DFT results

crystal  symmetry  theory  result
yttrium gold silicide Y₂Au₅Si₃  Cmc2₁  DFT-r2SCAN  formation energy -0.58 eV/atom
BaLaO₂I  P2₁/m  r²SCAN+rVV10 shifted to the HSE06 gap  onset of direct absorption at 1 per μm 5.08 eV; computed onset above band gap 0.23 eV; onset of direct absorption at 10 per μm 5.62 eV; direct absorption at 589 nm 0.00 per μm; efficiency of an ideal solar cell 0.5 μm thick by direct absorption 0.0 %